First-principles data

SevenNet-0 (machine-learned potential) run on Ga₆P₂As₃Sb (P4̄m2, tetragonal) finished: volume per atom = 23.5 Å³/atom